DFT results

compound & symmetry & functional & remark & result \\
\hline
K2NiF4-type MnO4Sr2 & - & LDA & - & magnetic moment per formula unit 0.00 μB \\
rhombohedral I3Sb & - & r2SCAN+D3 & - & total spin moment 0.00 μB/formula unit \\
AlN & Pm-3n, No. 223 & r²SCAN & - & total spin moment 0.00 μB per formula unit \\
NbS4Se2Ta2 & Cm, No. 8 & r²SCAN & - & magnetic moment per formula unit 0.00 μB \\
CaCl4Na2 & Imma, No. 74 & r2SCAN+rVV10 & - & net moment 0.00 μB/formula unit \\
O8Pd3Sn & P21/c, No. 14 & r2SCANh & - & magnetic moment per formula unit 0.00 μB \\
Cu2MgSe4Zr & I-42m, No. 121 & r2SCAN+rVV10 & - & magnetic moment per formula unit 0.00 μB \\
Zr3Ti2Ge3 & P63/mcm & r²SCAN & - & total spin moment 0.00 μB/formula unit \\
AgFeO6Sr2 & R-3, No. 148 & MVS & another spin order may be lower & total moment μ_tot 3.95 μB per formula unit \\
HfO7V2 & Pa-3, No. 205 & r2SCAN+U+rVV10 & - & total spin moment 0.00 μB/formula unit \\
Al2MgPd2 & P4/mbm, No. 127 & r²SCAN & - & total spin moment per formula unit 0.00 μB \\
Hf6N5 & C2/m, No. 12 & r²SCAN & - & magnetic moment 0.00 μB per formula unit \\